Crystal & Space group & Method & Remark & Enthalpy of mixing ΔH$_{mix}$ from the Cmcm end members VO$_{2}$ and NbO$_{2}$ [meV per atom] \\
\hline
monoclinic V$_{3}$NbO$_{8}$ & C2/m & SevenNet-0 (machine-learned potential) & doubtful: the cell and its end members may not have kept one structure & -31.4 \\